MACE-MPA-0 (machine-learned potential) gives orthorhombic Al₅CoPd₃Pt in Pmm2 (remark: without LO-TO splitting) a top zone-centre optical mode of 332 cm-1.
DFT (PBEsol) gives cubic Ca₂FeH₆ in Fm-3m (remark: without LO-TO splitting) a top zone-centre optical mode of 1735 cm-1.
r2SCAN meta-GGA gives C6H28N6S6Sn2 in P-1 (remark: without LO-TO splitting) a top zone-centre optical mode of 3448 cm-1.
r2SCAN meta-GGA gives monoclinic Sn₄(C₂O₄)(PO₄)₂ in P2₁/c (remark: without LO-TO splitting) a top zone-centre optical mode of 1635 cm-1.
r2SCAN meta-GGA predicts that monoclinic NaInCr₂O₈·2H₂O in C2/m (remark: has imaginary modes; without LO-TO splitting) has a top zone-centre optical mode of 3403 cm-1.
PET-OMAD-S (machine-learned potential) gives tetragonal MgCu₂Sn in P4/mmm (remark: without LO-TO splitting) a top zone-centre optical mode of 273 cm-1.
DFT (PBEsol) gives tetragonal IrCuMg₄ in P4/mmm (remark: without LO-TO splitting) a top zone-centre optical mode of 284 cm-1.
DFT (PBEsol) predicts that triclinic Cs₃CuF₆ in P-1 (remark: without LO-TO splitting) has a top zone-centre optical mode of 464 cm-1.
HSE06 hybrid DFT predicts that Sr2PtH4 in I4/mmm (remark: without LO-TO splitting) has a top zone-centre optical mode of 2054 cm-1.
DFT (PBEsol) predicts that alpha-SnS in Pnma (remark: without LO-TO splitting) has a top zone-centre optical mode of 276 cm-1.
HSE06 hybrid DFT predicts that cubic YPt₄In in F-43m (remark: without LO-TO splitting) has a top zone-centre optical mode of 244 cm-1.
PET-OMat-S (machine-learned potential) gives monoclinic Sn₂BiScSe₂S₃ in Cm (remark: without LO-TO splitting) a top zone-centre optical mode of 265 cm-1.
HSE06 hybrid DFT gives cubic ZrCoNiZn in F-43m (uniaxial [111] strain of +0.5%) (remark: without LO-TO splitting) a top zone-centre optical mode of 233 cm-1.
rev-vdW-DF2 gives B3N2Sb in R32 (remark: without LO-TO splitting) a top zone-centre optical mode of 1286 cm-1.
PET-OMat-S (machine-learned potential) predicts that orthorhombic ordered Lu₂Se₁.₅S₁.₅ in Pmc2₁ (remark: without LO-TO splitting) has a top zone-centre optical mode of 310 cm-1.
r2SCAN+U predicts that KLiMnO2 in C2/m (remark: without LO-TO splitting) has a top zone-centre optical mode of 579 cm-1.